Computed values

Calculations on cubic intermetallic HfAuGa in F-43m with r2SCAN yield a me* of 0.42 m₀.

With r2SCAN+rVV10, we obtain for rhombohedral cesium rubidium mercury antimonide Cs2Rb2HgSb2 in R-3m an ab-plane effective electron mass of 0.35 m₀ and an effective mass of electrons along the crystallographic c axis of 0.22 m₀.

Calculations on AlPSe4 in I222 with r2SCAN+rVV10 yield a compression modulus of 15 GPa.

With r2SCAN, we obtain for rhombohedral silver tantalate (AgTaO3) in R-3c an EFG Vzz (Ag) of 3.78 ×10²¹ V/m², a (Vxx − Vyy)/Vzz at the Ag site of 0.00, an EFG Vzz (Ta) of -0.46 ×10²¹ V/m², a (Vxx − Vyy)/Vzz at the Ta site of 0.00, a modulus of the tantalum nuclear quadrupole coupling e²Qq/h of 35.1 MHz and a highest Ta NQR frequency of 7.53 MHz.

With r2SCAN, we obtain for monoclinic sodium palladium fluoride Na2PdF4 in P21/c a crystal binding energy relative to isolated atoms of 3.73 eV per atom and a density of 4.04 g cm⁻³.

With PBEsol, we obtain for trigonal Y3AsTe2 in P-3m1 ((0001) in-plane biaxial strain of +0.75%) a lowest q = 0 optical phonon frequency ν_opt (minus sign if imaginary) of 85.23 1/cm.

Calculations on triclinic C6H26As2Mn3N8S6 in P-1 with r2SCAN+rVV10 yield a hull distance of 116 meV per atom, a crystal binding energy relative to isolated atoms of 3.82 eV per atom and a density of 2.21 g cm⁻³.

Calculations on SiS2-type beryllium bromide (at a temperature of 600 K) with r2SCAN+rVV10 yield a LTC along the c-axis of 3.0 W m-1 K-1.

With r2SCAN with HSE06 band edges, we obtain for Al-site Mg in monoclinic Al7BN8 in Cm (Wyckoff site 4b, x = 0.34, y = 0.24, z = 0.17, growth conditions minimizing the defect formation energy) (remark: further charges may be stable) a defect formation energy at mid-gap of 0.45 eV.

Calculations on ScZr3Mn8 in Cm with r2SCAN yield an EFG Vzz (Sc) of -1.34 ×10²¹ V/m², a (Vxx − Vyy)/Vzz at the Sc site of 0.05, a modulus of the scandium nuclear quadrupole coupling e²Qq/h of 7.11 MHz and a highest Sc NQR frequency of 1.52 MHz.

With r2SCAN+rVV10, we obtain for a film of Y2C3(110) (I-43d) on ScPt(110) (Pm-3m) a work of separation of 1.83 J/m2, a closest atomic contact across the interface of 2.15 Å and a ΔΦ (Y2C3 relative to ScPt) of -0.94 eV.

Calculations on tetragonal intermetallic NiPt in P4/nmm with r2SCAN yield an EFG Vzz (Ni) of 1.22 ×10²¹ V/m², a (Vxx − Vyy)/Vzz at the Ni site of 0.00, a modulus of the nickel nuclear quadrupole coupling e²Qq/h of 4.80 MHz and a highest Ni NQR frequency of 2.40 MHz.

With r2SCAN shifted to the HSE06 gap, we obtain for hexagonal strontium chromium nitride Sr6CrN5 in P63/mcm a long-wavelength limit of the optical refractive index n∞ of 2.40, an electronic dielectric constant of 5.75, a real refractive index (589 nm) of 2.97, a Δn (long-wavelength limit) of 0.165, a birefringence at a wavelength of 589 nm of 1.787 and a photon energy at which the direct absorption coefficient reaches 1 μm⁻¹ of 1.49 eV.

Calculations on Na2HgOBr2 in Cmcm with r2SCAN+rVV10 yield a hull distance of 60 meV per atom, a crystal binding energy relative to isolated atoms of 2.77 eV per atom, a density of 4.54 g cm⁻³ and an E_form (SOC) of -1.300 eV per atom.

Calculations on cubic intermetallic Ti2FeCu in Fm-3m with r2SCAN yield a per-atom electron population of the occupied Ti(3d) states of 3.0, a centre of gravity of the occupied Ti 3d states with respect to the Fermi energy of -1.88 eV, a per-atom electron population of the occupied Fe(3d) states of 6.9, a centre of gravity of the occupied Fe 3d states with respect to the Fermi energy of -1.91 eV, a per-atom electron population of the occupied Cu(3d) states of 9.6 and a centre of gravity of the occupied Cu 3d states with respect to the Fermi energy of -3.63 eV.

Calculations on hexagonal Rb3TeS2 in P-62m with HSE06 yield a calculated direct gap Eg^dir of 1.78 eV, a calculated Eg^SOC of 1.03 eV and a calculated direct band gap with SOC of 1.79 eV.